Calculated properties

ordered ZnGa1.5Al1.5 (C2/m) by MACE-MPA-0 (machine-learned potential) -> unit cell volume (16 atoms) 269.4 Å³, volume per atom 16.84 Å³
Br4Cl2HfIn2 (C2/m) by rev-vdW-DF2 -> unit cell volume (Z = 2) 546.3 Å³